We ran r²SCAN, harmonic on Mg$_2$SeS (P$\bar{4}$m2) and found that its upper edge divided by lower edge of the lowest-frequency gap in the r2SCAN phonon spectrum (set to 1 without a gap) is 1.16, its zero-point vibrational energy (ZPVE) from the r2SCAN meta-GGA is 40.8 meV atom⁻¹ and its DFT (r2SCAN) vibrational entropy at T = 298 K is 114.4 J/(mol K). When K2Y4Cu4Se9 (C2/m) is calculated with r²SCAN, harmonic, the upper edge divided by lower edge of the lowest-frequency gap in the r2SCAN phonon spectrum (set to 1 without a gap) is 1, the zero-point vibrational energy (ZPVE) from the r2SCAN meta-GGA is 24.2 meV atom⁻¹ and the DFT (r2SCAN) vibrational entropy at T = 298 K is 743 J/(mol K). We ran PBEsol+DMFT on the (001) TiMoAl$_4$ surface (Imma) (d$_{slab}$ = 12.1 Å) and found that its electronic specific heat coefficient is 8.928 mJ/(mol K²). We ran DFT-r2SCAN on Ca$_3$Ga$_2$Si$_4$ (C2/m) and found that its energy above the hull (EAH) is 30 meV atom⁻¹, its cohesive energy of the solid is 3.87 eV atom⁻¹, its D(E$_F$) is 0.33 per eV per atom, its unrenormalized Sommerfeld coefficient γ$_0$ is 7.11 mJ/(mol K²) and its density is 3.27 g cm⁻³. We ran a learned potential, harmonic, on a structure that the potential relaxed and DFT didn't on Na$_2$TlCl$_3$ (P$\bar{3}$m1) and found that its upper edge divided by lower edge of the lowest-frequency gap in the phonon spectrum computed with a machine-learning force field (1 without a gap) is 1, its MLIP zero-point energy E$_{ZPE}$ is 22.6 meV atom⁻¹ and its vibrational entropy at 298 K from a machine-learning potential is 252.0 J/(mol K). We ran DFT-r2SCAN on CrRuIr$_4$ (C2/m) and found that its energy above the hull (EAH) is 79 meV atom⁻¹, its cohesive energy of the solid is 6.48 eV atom⁻¹, its D(E$_F$) is 0.90 per eV per atom, its unrenormalized Sommerfeld coefficient γ$_0$ is 12.78 mJ/(mol K²), its density is 18.41 g cm⁻³ and its DFT+SOC formation energy is -0.115 eV atom⁻¹. We ran DFT-r2SCAN on Hf$_3$InCN (P$\bar{3}$m1) and found that its energy above the hull (EAH) is 44 meV atom⁻¹, its cohesive energy of the solid is 6.79 eV atom⁻¹, its D(E$_F$) is 0.30 per eV per atom, its unrenormalized Sommerfeld coefficient γ$_0$ is 4.26 mJ/(mol K²), its density is 12.12 g cm⁻³ and its DFT+SOC formation energy is -1.143 eV atom⁻¹. When Sc$_3$Zr$_3$VBi$_2$ (P$\bar{6}$2m) is calculated with PBEsol+DMFT, the electronic specific heat coefficient is 26.937 mJ/(mol K²). When Tb2Co2I (P63/mmc) is calculated with DFT-r2SCAN, the lattice vibrational entropy at 50 K is 32.5 J/(mol K), the lattice vibrational entropy at 100 K is 87.0 J/(mol K), the lattice vibrational entropy at 200 K is 161.0 J/(mol K), the lattice vibrational entropy at 298 K is 208.5 J/(mol K), the lattice vibrational entropy at 600 K is 294.0 J/(mol K) and the lattice vibrational entropy at 1000 K is 357.0 J/(mol K). When Y$_6$Fe$_2$Au (Immm) is calculated with DFT-r2SCAN, the energy above the hull (EAH) is 90 meV atom⁻¹, the cohesive energy of the solid is 4.32 eV atom⁻¹, the D(E$_F$) is 0.85 per eV per atom, the unrenormalized Sommerfeld coefficient γ$_0$ is 18.00 mJ/(mol K²), the density is 6.15 g cm⁻³ and the DFT+SOC formation energy is -0.161 eV atom⁻¹. In the lab, Ti2S (η) shows a linear thermal expansion coefficient of 10.5 10⁻⁶/K (293 K). When Ti$_2$S (P6$_3$/mmc) is calculated with DFT-r2SCAN, the softest optical mode frequency at q = 0 (negative if unstable) is 117.5 cm^-1, the average linear thermal expansion coefficient at 300 K is 7.678 ppm/K, the in-plane (⊥ c) coefficient of linear thermal expansion at 300 K is 7.251 ppm/K, the α$_c$ at 300 K is 8.532 ppm/K, the mode-averaged Grüneisen parameter at T = 300 K is 1.318 and the molar heat capacity at constant pressure and 300 K is 67.35 J/(mol K). When Pd$_5$Ni (P4/mmm) is calculated with PBEsol+DMFT, the electronic specific heat coefficient is 49.542 mJ/(mol K²).